Al4Co5Mn (P4/mmm) by DFT-r2SCAN => CIELAB lightness 73, a* value 1, b* 0.00, chroma (C*ab) 1
Ga3Y2Zn (Imm2) by DFT-r2SCAN => Y 4d electron count per atom (filled states) 2.2, centroid of the occupied Y 4d PDOS (EF = 0) -2.14 eV, Zn 3d electron count per atom (filled states) 9.9, centroid of the occupied Zn 3d PDOS (EF = 0) -7.58 eV, Ga 4s electron count per atom (filled states) 1.1, centroid of the occupied Ga 4s PDOS (EF = 0) -7.01 eV
Ru3SiV (Cmcm) by DFT-r2SCAN => ρλ figure of merit along the worst transport axis 55.3 ×10⁻¹⁶ Ω m²
Pt3Si (C2/m), Fe-for-Pt substitution (site 1 of 3), dopant: Fe, 16.7% by DFT-r2SCAN (remark: doubtful: this method may have relaxed the cell to another structure than the given one) => density of states N(E) averaged over approximately EF ± 0.4 eV 0.476 states/eV per atom, spin polarisation of the electronic states near the Fermi level -30.02 %, total spin magnetic moment of the cell 3.04 Bohr magnetons, largest local spin magnetic moment μ_spin 3.041 Bohr magnetons